{"compound": "PdNi", "system": "slab cut parallel to the (110) plane, parent-cubic {100} orientation, thickness of about 9 Å, with replacement of the outermost palladium by copper", "method": "DFT (r2SCAN)", "density of states within about 0.2 eV of the Fermi level [states/eV per atom]": 1.124, "spin polarisation near the Fermi level [%]": -75.87, "largest spin moment on one atom [μB]": 0.940}
{"compound": "rock-salt InSe", "space_group": "Fm-3m", "method": "DFT (PBEsol)", "density of states within about 0.2 eV of the Fermi level [states/eV per atom]": 0.480, "mean Fermi velocity [10⁵ m/s]": 8.803, "shear modulus (Hill average) [GPa]": 15.13, "Young's modulus (Hill average) [GPa]": 41.85, "elastic constant C11 [GPa]": 84.57, "elastic constant C12 [GPa]": 47.09}
{"compound": "CdSiSeTe2", "system": "nanosheet, double layer, interlayer rotation 180°, Te at the Se top site", "method": "DFT (PBEsol)", "remark": "doubtful", "density of states within about 0.2 eV of the Fermi level [states/eV per atom]": 0.380}
{"compound": "YAuSn", "space_group": "P6_3mc", "method": "DFT (r2SCAN)", "density of states within about 0.2 eV of the Fermi level [states/eV per atom]": 0.114, "Drude plasma energy (mean over directions) [eV]": 1.579, "Drude plasma energy (in the basal plane) [eV]": 1.764, "Drude plasma energy (along c) [eV]": 1.117, "resistivity times mean free path, ρλ (mean over directions) [10⁻¹⁶ Ω m²]": 105.7, "resistivity times mean free path, ρλ (in the basal plane) [10⁻¹⁶ Ω m²]": 90.85}